When electron carriers in alpha-beryllium chloride (Ibam) is calculated with HSE06 + SOC, the Seebeck coefficient S at T = 600 K and doping concentration 1e+18 cm⁻³ is -542 μV/K, the Seebeck coefficient S at T = 600 K and doping concentration 1e+19 cm⁻³ is -347 μV/K, the Seebeck coefficient S at T = 600 K and doping concentration 1e+20 cm⁻³ is -177 μV/K and the Seebeck coefficient S at T = 600 K and doping concentration 1e+21 cm⁻³ is -72 μV/K.
When electrons in RbF·H2O (Pnma) is calculated with r2SCAN + SOC, the Seebeck coefficient S at T = 600 K and doping concentration 1e+18 cm⁻³ is -496 μV/K, the Seebeck coefficient S at T = 600 K and doping concentration 1e+19 cm⁻³ is -300 μV/K and the Seebeck coefficient S at T = 600 K and doping concentration 1e+20 cm⁻³ is -125 μV/K.